Calculated properties

With r²SCAN, we obtain for Ba2PuOsO6 (space group Fm-3m) a ΔHf of -2.7 eV/atom.
With r²SCAN + SOC, we obtain for SrBi2O4 (space group I41) a hole-band spin splitting of 16 meV, a SOC-induced conduction-band spin splitting of 98 meV and a linear spin-splitting coefficient of the conduction band of 0.33 eV Å.
Calculations on PbZnIn2O6 (space group R3) with r²SCAN shifted to the HSE06 gap yield a refractive index n (λ → ∞) of 2.17, an electronic contribution to the dielectric constant of 4.71, a 589 nm refractive index of 2.32, a static electronic birefringence of 0.049, a birefringence Δn at 589 nm of 0.038 and a photon energy at which the direct absorption coefficient reaches 1 μm⁻¹ of 2.42 eV.
With r²SCAN, we obtain for La3Mn4Si4 (lanthanum manganese silicide) (space group I-43m, No. 217) a net magnetization of 0.0 μ_B/atom.